First-principles data

| Compound | Symmetry | Theory | Result |
|---|---|---|---|
| Mo4 W1 | R$\bar{3}$m | PET-OMAD-S (machine-learned potential) | unit cell volume (hexagonal axes) 237.5 Å³; number of formula units Z 3 |
| BaSrIrZn6 | P3m1 | r2SCAN meta-GGA | conventional cell volume (9 atoms) 188.1 Å³ |
| Ba2CuTeO6 | C2/m | MS2 | unit-cell volume 568.8 Å³; number of formula units Z 4 |
| Au2 Ni3 Pd1 Ta2 | C222 | SevenNet-l3i5 (machine-learned potential) | cell volume 235.8 Å³; number of atoms in the cell 16 |
| Se3 Sr1 | Pca2$_{1}$ | r2SCAN+rVV10 | cell volume (32 atoms) 908.2 Å³; volume per atom 28.38 Å³ |
| Ba1 La1 Mn1 Mo1 O6 | R3 | r2SCAN+U | unit-cell volume (hexagonal axes) 404.1 Å³; number of atoms in the cell 30; volume per atom 13.47 Å³ |
| Cl6 Co1 K1 Mn1 | P1 | r2SCAN+U+rVV10 | unit cell volume 232.1 Å³; number of atoms in the cell 9; volume per atom 25.79 Å³ |
| Al2 Cu1 Sc1 | P4/mmm | HISS | volume of the conventional unit cell 65.59 Å³; number of atoms in the cell 4 |
| Nb2 S8 Ti1 V1 | Cmmm | r2SCAN meta-GGA | volume of the conventional unit cell (24 atoms) 468.0 Å³ |
| Cl4 Cu1 Rb2 | Cmce | revTPSS | cell volume V 813.1 Å³; number of formula units Z 4 |
| Cu2AuAg | Pmm2 | DFT (PBEsol) | volume of the conventional unit cell (Z = 1) 57.44 Å³ |
| Hg3 Mg5 S7 Se1 | P3m1 | DFT-LDA | volume of the conventional unit cell (16 atoms) 379.1 Å³; volume per atom 23.69 Å³ |